Calculated properties

cubic SnSr3S4 (I-43m, No. 217) | HSE06 | calculated band-gap energy: 2.75 eV
tetragonal RhMn3 (I4/mmm, No. 139) | r²SCAN | calculated band-gap energy: 0.00 eV
orthorhombic ZnCuRbSe2 (Cmme, No. 67) | HISS | calculated band-gap energy: 3.28 eV
tetragonal Bi2Mn2Ra (I4/mmm, No. 139) | HSE06 (remark: not the ground state) | calculated band-gap energy: 0.00 eV